DFT results

TiNb2N3 (space group Cm, monoclinic) by GGA-PBEsol => unit cell volume 123.3 Å³, number of formula units Z 2
Sr3Ni2P3 (space group Cmcm, orthorhombic) by r²SCAN => unit cell volume (32 atoms) 671.7 Å³
Cs2AgYI6 (space group Fm-3m) by GGA-PBEsol => unit cell volume (40 atoms) 1676 Å³
CaNb2Pt2 (space group I4/mmm, tetragonal) by r²SCAN => cell volume V (Z = 2) 207.2 Å³
LiBiSe2 (space group Fd-3m, cubic) by r²SCAN => cell volume 1560 Å³, number of formula units Z 16, volume per atom 24.37 Å³
BaBiCuF7 (space group C2/m, monoclinic) by r²SCAN => volume of the unit cell (40 atoms) 570.0 Å³
TlUVO6 (space group C2, monoclinic) by r²SCAN => volume of the unit cell 332.8 Å³, number of atoms in the cell 18, volume per atom 18.49 Å³
FePt2Ni (space group I4/mmm) by GGA-PBEsol => unit cell volume 105.0 Å³, number of formula units Z 2